DFT results

Task: estimate the r2SCAN meta-GGA result for ScGaO$_3$ (P6$_3$/mmc).
Answer: net moment 0.00 μB/formula unit

Task: estimate the r²SCAN+rVV10 result for LiCd$_2$GaTe$_4$ (I$\bar{4}$2m).
Answer: net moment 0.00 μB/formula unit

Task: estimate the r²SCAN+rVV10 result for Li$_4$Al$_4$AsSe$_6$Br (F$\bar{4}$3m).
Answer: net moment 0.00 μB/formula unit

Q: What does DFT (PBEsol) give for HfVSe4 (C2/m)?
A: The net moment is 1.11 μB/formula unit.

Q: What does DFT-LDA give for CrMoO3 (R-3c) (remark: another spin order may be lower)?
A: The net moment is 3.74 μB/formula unit.

Q: What does HSE06+D3 give for Sb$_2$TeSe$_2$ (R$\bar{3}$m)?
A: The net moment is 0.00 μB/formula unit.

Q: What does r²SCAN+rVV10 give for GdO (P$\bar{3}$m1) (remark: the magnetic order is undecided)?
A: The net moment is 0.00 μB/formula unit.

Q: What does r2SCAN meta-GGA give for Li2CoF6 (P42/mnm)?
A: The net moment is 0.00 μB/formula unit.

Task: estimate the r²SCAN+rVV10 result for PtRhSbTe3 (P21).
Answer: net moment 0.00 μB/formula unit

Task: estimate the r2SCAN meta-GGA result for HfTiAs (Pnma) (remark: the magnetic order is undecided).
Answer: net moment 0.00 μB/formula unit

Q: What does r2SCAN meta-GGA give for CoRu$_6$Al (P4/mmm)?
A: The net moment is 0.00 μB/formula unit.

Task: estimate the DFT (PBEsol) result for MnCo$_3$ (P6$_3$/mmc) (remark: doubtful).
Answer: net moment 1.96 μB/formula unit

Task: estimate the DFT (PBE) result for CaBeAsH (P3m1).
Answer: net moment 0.00 μB/formula unit

Q: What does r2SCAN meta-GGA give for TiMnIrCu (P4$_2$/mmc) (remark: doubtful; another spin order may be lower)?
A: The net moment is 2.90 μB/formula unit.

Task: estimate the DFT (PBEsol) result for Co$_5$PbGe (P4/mmm) (remark: another spin order may be lower).
Answer: net moment 4.76 μB/formula unit

Task: estimate the HSE06 hybrid DFT result for Sn$_2$GeSi (I$\bar{4}$2d).
Answer: net moment 0.00 μB/formula unit

Task: estimate the r²SCAN+U+rVV10 result for Cu(NO$_3$)$_2$ (I4$_1$/a).
Answer: net moment 0.00 μB/formula unit

Q: What does r2SCAN meta-GGA give for Fe$_2$Pt (I4/mmm)?
A: The net moment is 6.43 μB/formula unit.

Q: What does r2SCAN meta-GGA give for Na$_3$Mg$_2$TaO$_6$ (C2/m)?
A: The net moment is 0.00 μB/formula unit.

Task: estimate the r²SCAN+rVV10 result for ZnB2N2 (P-3m1, No. 164).
Answer: net moment 0.00 μB/formula unit

Task: estimate the r2SCAN meta-GGA result for Zr$_3$Be$_4$Si$_2$ (P$\bar{6}$2m).
Answer: net moment 0.00 μB/formula unit

Task: estimate the r2SCAN meta-GGA result for MgGa$_2$S$_4$ (I$\bar{4}$).
Answer: net moment 0.00 μB/formula unit

Q: What does r2SCAN meta-GGA give for Ti3VC3N (R3m)?
A: The net moment is 0.00 μB/formula unit.

Task: estimate the DFT (PBEsol) result for Cu$_2$CoPtAl$_4$ (Cmmm) (remark: another spin order may be lower).
Answer: net moment 0.53 μB/formula unit

Task: estimate the r2SCAN meta-GGA result for Ge$_2$Si$_2$O$_7$ (P2$_1$).
Answer: net moment 0.00 μB/formula unit

Task: estimate the r2SCAN meta-GGA result for BaCoGaGe$_2$ (I4mm).
Answer: net moment 0.00 μB/formula unit

Q: What does r2SCAN meta-GGA give for HfV$_2$Ga$_4$ (I4/mmm)?
A: The net moment is 0.00 μB/formula unit.

Task: estimate the r2SCAN meta-GGA result for CaSi$_2$B$_2$O$_8$ (P$\bar{1}$).
Answer: net moment 0.00 μB/formula unit

Q: What does r²SCAN+rVV10 give for Sb$_2$Te$_2$S (R$\bar{3}$m)?
A: The net moment is 0.00 μB/formula unit.

Q: What does r2SCAN meta-GGA give for NiMn$_2$Se$_3$ (P6$_3$/mcm)?
A: The net moment is 0.00 μB/formula unit.

Q: What does r²SCAN+rVV10 give for LiScSe2 (Fd-3m)?
A: The net moment is 0.00 μB/formula unit.

Q: What does vdW-DF3-opt2 give for β-Nb$_3$Br$_8$?
A: The net moment is 0.00 μB/formula unit.